r²SCAN run on Y3AgGa3Ge2 [P-62m] finished: Bader volume averaged over Y sites = 16.3 Å^3, Bader volume averaged over Ag sites = 21.3 Å^3, Bader volume averaged over Ga sites = 20.2 Å^3, Bader volume averaged over Ge sites = 26.5 Å^3
r²SCAN run on Sc2Rh5Ga [No. 55] finished: modulus of the gallium nuclear quadrupole coupling e²Qq/h = 15.9 MHz, frequency of the uppermost Ga NQR line = 9.18 MHz
PBEsol run on CeMoO4Cl [No. 7] finished: Ce spin magnetic moment ms = 0.53 Bohr magnetons, Mo spin magnetic moment ms = 0.01 Bohr magnetons
r2SCAN+SOC run on Ge3(PO4)F3 [P1], holes finished: S at carrier concentration 1e+18 cm⁻³ and T = 600 K = 735 μV/K, S at carrier concentration 1e+19 cm⁻³ and T = 600 K = 537 μV/K, S at carrier concentration 1e+20 cm⁻³ and T = 600 K = 342 μV/K, S at carrier concentration 1e+21 cm⁻³ and T = 600 K = 164 μV/K
r2SCAN+rVV10 run on C10H9NO5S [No. 2] finished: conduction-band effective mass = 7.10 m_0
r2SCAN+rVV10 shifted to the HSE06 gap run on C16H6CoN10 [P21/c] finished: photon energy at which the direct absorption coefficient reaches 1 μm⁻¹ = 3.53 eV, calculated energy difference ΔE (absorption onset minus band gap) = 0.09 eV, photon energy at which the direct absorption coefficient reaches 10 μm⁻¹ = 3.96 eV, direct contribution to the absorption coefficient at 589 nm = 0.00 per μm, ideal PCE at 0.5 μm absorber thickness (direct transitions only) = 0.9 %
r2SCAN with the coupling to phonons run on TiAl4C4 [No. 164], spin-orbit: if heavy finished: γ (r2SCAN, with SOC correction if any) = 3.75 mJ/(mol K²)
HSE06 run on B6P [R-3m], (0001) surface, ending in 3 B over P, 3 B and 3 B, from the bulk band edges finished: E_vac − E_VBM = 6.85 eV
r2SCAN+rVV10 run on amorphous Si85Y15 oxide (remark: a learned potential made the glass) finished: harmonic vibrational heat capacity per unit mass at 100 K = 0.245 J/g·K, harmonic vibrational heat capacity per unit mass at 150 K = 0.380 J/g·K, harmonic vibrational heat capacity per unit mass at 200 K = 0.492 J/g·K, harmonic vibrational heat capacity per unit mass at 250 K = 0.585 J/g·K, harmonic vibrational heat capacity per unit mass at 300 K = 0.662 J/g·K, harmonic vibrational heat capacity per unit mass at 400 K = 0.778 J/g·K
r2SCAN+rVV10 run on CuSn2As3 [No. 9] finished: D(EF) with spin-orbit interaction = 0.015 per eV per atom
r²SCAN run on AgPdBrF2 [Cmcm] finished: Pd–F nearest-neighbor distance = 2.00 Å, Ag–F nearest-neighbor distance = 2.46 Å, Pd–Br nearest-neighbor distance = 2.66 Å
HSE06 run on IrB, (11-20) film, about 14 Å thick, with Ni for the outermost Ir finished: average DOS within approximately ±0.2 eV of the Fermi level = 0.206 states/eV per atom
LDA run on GaAl3Sb2As2 [No. 25] (remark: doubtful) finished: conduction-band effective mass = 0.15 m_0
r²SCAN run on CaZr2Pd9 [No. 123] finished: reflectance at a wavelength of 450 nm = 61 %, reflectance at a wavelength of 550 nm = 62 %, reflectance at a wavelength of 633 nm = 59 %, reflectance at a wavelength of 650 nm = 58 %
r2SCAN+rVV10 with HSE06 band edges run on Fm-3m NaCl(110) on P2/c GdTaO4(001) (remark: 4f levels left out) finished: valence band lineup (film measured from the substrate) = -0.120 eV, conduction band lineup (film measured from the substrate) = 0.963 eV
PET-MAD-S 1.6 (machine-learned potential) run on lithium hexafluorotantalate (LiTaF6) [No. 132] finished: volume per atom = 12.0 Å³/atom